First-principles data

r2SCAN+rVV10 predicts that amorphous C78H22 (at.%, 2.661 g/cc) (remark: a learned potential made the glass; the glass is under strong stress; this method failed its lab check; its conductivities tend to be low) has a thermal conductivity at 600 K from Allen-Feldman theory of 2.91 W/m-K. r2SCAN+rVV10 gives CuNpI6 (C2/m, no. 12) a calculated direct band gap of 0.65 eV and a calculated band gap including spin-orbit coupling of 0.36 eV. HSE06+SOC gives the In0.5625Ga0.4375As0.875P0.125–In0.25Al0.6875Ga0.0625As heterointerface, coherently strained to (001)-oriented InP a conduction band offset Ec(In0.25Al0.6875Ga0.0625As) − Ec(In0.5625Ga0.4375As0.875P0.125) of 0.742 eV, a valence band offset Ev(In0.5625Ga0.4375As0.875P0.125) − Ev(In0.25Al0.6875Ga0.0625As) of 0.250 eV, a calculated energy gap of In0.5625Ga0.4375As0.875P0.125 of 0.707 eV and a calculated energy gap of In0.25Al0.6875Ga0.0625As of 1.70 eV. PBEsol predicts that a dilute solid solution of iridium in Nb15IrC8 (Cm, no. 8) has a dopant solution energy of 0.84 eV, a dopant ΔH_sol at saturation of 2.15 eV, a ΔV per solute atom of -4.0 Å³ and a binding energy E_bind between a dopant atom and a vacancy of 1.06 eV. r²SCAN gives Zr4ZnAs (P4/mcc, no. 124) an absolute value of the nuclear quadrupole coupling constant of zinc of 7.16 MHz, a position of the highest-frequency peak in the zinc NQR spectrum of 2.15 MHz, an electric field gradient (EFG) Vzz at arsenic nuclei of 18.2 ×10²¹ V/m², a η of the EFG at As of 0.00, an absolute value of the nuclear quadrupole coupling constant of arsenic of 137 MHz and a position of the highest-frequency peak in the arsenic NQR spectrum of 68.6 MHz. r²SCAN predicts that Mg3TiRh4 (R-3m, no. 166) has an ε2^inter(3 eV) of 16 and an ε2^inter(5 eV) of 7.4. r²SCAN predicts that PbAl2GeO6 (C2/c, no. 15) has an electric field gradient (EFG) Vzz at lead nuclei of -18.9 ×10²¹ V/m², a η of the EFG at Pb of 0.07, an electric field gradient (EFG) Vzz at aluminum nuclei of 1.37 ×10²¹ V/m², a η of the EFG at Al of 0.98, an absolute value of the nuclear quadrupole coupling constant of aluminum of 4.86 MHz and a position of the highest-frequency peak in the aluminum NQR spectrum of 1.29 MHz. r²SCAN predicts that the (111) Ti3SnC surface (Pm-3m, no. 221) has a γ_surf of 1.9 J m-2. r²SCAN gives the (010) surface of Ag2GeO3 (P212121) (ending in Ag over O and AgGe) an isotropic part of the surface stress tensor (positive for tension) of -0.2 N/m. r²SCAN gives Tb3Au3Ga8 (Immm) an average interband ε₂ between 800 and 2500 nm of 43. r2SCAN+rVV10 predicts that NbNi3Se5 (P2_1/m, no. 11) has a formation energy per atom of -0.5 eV per atom. r²SCAN gives the (0001) Li2Ca11Mg21Ge2O36 surface (P3m1, no. 156) (remark: may be polar) a γ_surf of 2.0 J m-2. r²SCAN predicts that Sc2Co3In9 (Cmcm, no. 63) has a spontaneous magnetization of 0.013 T and a Fermi-level spin polarization of -11 %. PBEsol gives VPbO2 (R-3m, no. 166) (+3% uniaxial deformation along [1-100], cell otherwise fixed) a net spin moment of 0.4 Bohr magnetons per atom. r2SCAN+rVV10 predicts that Sr2LaSnO (P4/mmm) has a modulus of rigidity of 39.5 GPa, a Young's modulus E of 97.1 GPa, a Poisson's ratio (μ) of 0.23, a theoretical density of 5.68 g cm⁻³, an incompressibility K of 59.3 GPa and an elastic anisotropy (universal index) of 0.01. GLLB-SC predicts that TiGe2C3 (P6_3mc, no. 186) has a CBM effective mass of 0.68 m₀.